{"compound": "Li2AuBi", "space_group": "Cmcm, no. 63", "method": "DFT (r2SCAN)", "cell volume [Å³]": 337.4, "number of formula units Z": 4, "volume per atom [Å³]": 21.09}
{"compound": "rock-salt InN", "space_group": "Fm-3m", "method": "DFT (PBE)", "cell volume [Å³]": 103.6, "number of atoms in the cell": 8}
{"compound": "Ti4V9", "space_group": "R-3m, no. 166", "method": "DFT (r2SCAN)", "cell volume (hexagonal axes, Z = 3) [Å³]": 579.1, "volume per atom [Å³]": 14.85}
{"compound": "GeSi7", "space_group": "R3, no. 146", "method": "Tersoff (force field)", "cell volume (hexagonal axes) [Å³]": 447.3, "number of atoms in the cell": 24}
{"compound": "AgAuF7", "space_group": "Pnma, no. 62", "method": "DFT (r2SCAN)", "cell volume (Z = 4) [Å³]": 558.0}
{"compound": "MgGa2SiN4", "space_group": "I-42m, no. 121", "method": "DFT (r2SCAN)", "cell volume (Z = 2) [Å³]": 175.4}
{"compound": "Cu2TlGaSe4", "space_group": "I-4, no. 82", "method": "DFT (r2SCAN)", "cell volume [Å³]": 379.6, "number of formula units Z": 2, "volume per atom [Å³]": 23.72}
{"compound": "TiCoNiSi3", "space_group": "R3m, no. 160", "method": "DFT (PBE)", "cell volume (hexagonal axes, 18 atoms) [Å³]": 249.5}